La2Zn2AsP in C2/m, No. 12; vdW-DF3-opt2 (remark: doubtful: it includes the strain energy of another functional's geometry); heat of formation: -0.88 eV atom⁻¹
Ba3InB9O18 in P6_3/m, No. 176, electron transport; r²SCAN+SOC; S at carrier concentration 1e+18 cm⁻³ and T = 900 K: -563 μV K⁻¹; S at carrier concentration 1e+19 cm⁻³ and T = 900 K: -366 μV K⁻¹; S at carrier concentration 1e+20 cm⁻³ and T = 900 K: -175 μV K⁻¹
Li2MgZnSb2 in P-4m2, No. 115; DFT (PBEsol); calculated direct gap Eg,dir: 0.842 eV
CoNb2O6 in P4_2/mnm, No. 136; r2SCAN meta-GGA; largest local moment: 2.56 μB; spontaneous magnetization: 0.00 T; lowest energy among non-FM spin configurations, referenced to FM: -5 meV per magnetic atom
Mg3Nb2S8 in C2/m; HSE06 hybrid DFT; average S-site bond length (first coordination sphere): 2.488 angstrom
AgHg2AlTe4 in I-42m, No. 121; r²SCAN+rVV10; ρ_calc: 6.69 g/cc; energy relative to the most stable decomposition products: 2 meV/atom; atomization energy per atom: 2.56 eV atom⁻¹
Sc6SiS5 in C2/m; r2SCAN meta-GGA; C46: 22.9 GPa
RbK2Tl3Cl6 in C2/m; r²SCAN+rVV10; C11: 48.9 GPa; C12: 7.8 GPa; C13: 10.1 GPa; C22: 32.8 GPa; C23: 25.1 GPa; C33: 31.7 GPa
CeAgGe in P6_3mc, No. 186, 600 K; r2SCAN meta-GGA; intragranular κ_lat along the a axis (grain size 100 nm): 1.1 W m⁻¹ K⁻¹; lattice thermal conductivity along the b axis within a single 100 nm grain: 1.1 W m⁻¹ K⁻¹; single-grain lattice thermal conductivity κl (c axis, 100 nm grain): 1.0 W m⁻¹ K⁻¹
HgZn3O4 in Pmn2_1, No. 31, Al-for-Hg substitution, 1 out of 4; r²SCAN+D4 (remark: doubtful: it includes the strain energy of another functional's geometry); energy of substitution: -6.25 eV
Pt5Sn in C2/m, No. 12; DFT (PBEsol); atomic volume: 15.7 Å³ per atom
GeAs2S5 in Pnna; r²SCAN+rVV10; heat of formation: -0.22 eV atom⁻¹
MnFeCo20Pt2 in Amm2; HSE06 hybrid DFT; calculated band-gap energy: 0.00 eV
YVSi in P4/nmm, No. 129; r2SCAN meta-GGA; calculated band-gap energy: 0.00 eV
Sr2O(CN2) in R-3m; r2SCAN meta-GGA; heat of formation: -1.62 eV atom⁻¹
Ca3Pd9B2Bi in P-3m1, No. 164; r2SCAN meta-GGA; N(EF): 0.16 per eV per atom